As3B4Si (I-42m, #121)
functional: DFT-PBEsol
resistivity ρ at 300 K: 12.5 uOhm cm

intermetallic Zr3Ti2VCu2 (C2, #5)
functional: PBEsol+DMFT
computed energy band gap: 0.00 eV

Cl2O2Se (Fdd2, #43), at 8 gigapascals
functional: rev-vdW-DF2
remark: doubtful
hole effective mass m_h* harmonically averaged over directions: 2.075 m_e

AsGa4In3P6 (Imm2, #44)
functional: DFT (r2SCAN)
a-axis length: 3.997 Å
lattice constant b: 4.004 Å
cell parameter along the c axis: 40.00 Å

Pb2ZnO2Br2 (C2/m)
functional: r²SCAN+rVV10
Br quadrupolar coupling constant C_Q (absolute value): 38.4 MHz
highest ν_NQR(Br): 19.2 MHz

calcium bismuth aluminum oxide CaBiAlO4 (Cmcm, #63)
functional: hybrid DFT (HSE06)
computed minimum direct energy gap: 3.49 eV
computed band gap in the presence of spin-orbit coupling: 2.38 eV
computed min. direct gap (incl. SOC): 2.83 eV

thallium niobium fluoride Tl3NbF8 (P6_3mc, #186)
functional: DFT (r2SCAN)
Tl 6s orbital occupancy per atom: 1.9
mean energy of the filled thallium 6s states measured from the valence band edge: -1.79 eV
Tl 6p orbital occupancy per atom: 0.4
mean energy of the filled thallium 6p states measured from the valence band edge: -3.17 eV
Nb 4d orbital occupancy per atom: 2.2
mean energy of the filled niobium 4d states measured from the valence band edge: -5.28 eV

copper niobium tungsten telluride Cu6NbWTe8 (P-4m2, #115)
functional: r²SCAN+rVV10
modulus of the W atomic spin moment with SO coupling: 0.35 μ_B
total m_s (with SOC): 0.67 μB per formula unit

calcium bismuth antimonide Ca3Bi2Sb (P6_3/mcm, #193)
functional: r²SCAN+rVV10
ħω_p (intraband, unscreened): 4.78 eV
minimum unscreened plasma energy over polarizations: 1.56 eV
lowest volume plasmon energy E_p: 5.69 eV
solar absorptivity of the opaque material: 56 %
width of the energy range where the principal components of Re ε differ in sign: 1.49 eV

Ga2O3, Y migration by the vacancy mechanism, β-phase, on Ga's site, paired with a vacancy of Ga, charge -3
functional: RPA+ on HSE06's orbitals
remark: r2SCAN's barrier changed by +0.34 eV from the smaller supercell to the larger, so it may not be converged in the cell's size; In r2SCAN a form with the empty site further from the guest, or the host further rearranged, lies up to 0.2 eV below the lowest compact form; r2SCAN's value in the smaller cell, where this and the later corrections are taken, differs from the larger cell's by 0.34 eV; this method missed its lab check
diffusion barrier along [0 1 0]: 1.85 eV

Ta2WNb2C5 (P3m1)
functional: DFT-PBEsol
lowest q = 0 optical phonon frequency ν_opt (minus sign if imaginary): 59.69 cm-1
ρ_ab (phonon-limited, 300 K): 42.06 uOhm cm
electron-phonon coupling constant λ: 1.136
electronic mean free path at T = 300 K: 1.910 nm

strontium gold fluoride SrAuF6 (C2/m, #12)
functional: DFT (r2SCAN)
E(VB) − E(VB−1) in the spin channel of the valence-band maximum: 1.35 eV

BaSrGa4 (P6/mmm)
functional: DFT (r2SCAN)
wavelength of the dip in reflectivity: 540 nm
reflectance at the dip: 24 %

intermetallic VFeRu2 (Fm-3m, #225)
functional: r²SCAN + spin-orbit coupling
spin magnetization μ₀M: 1.03 T

Ba2Sn2Sb2As (C2/m)
functional: r²SCAN+rVV10
450 nm reflectance: 50 %
550 nm reflectance: 42 %
633 nm reflectance: 39 %
650 nm reflectance: 40 %

CaIrZnGe (R3m)
functional: DFT (r2SCAN)
resistivity–mean free path product along the worst axis: 122 ×10⁻¹⁶ Ω m²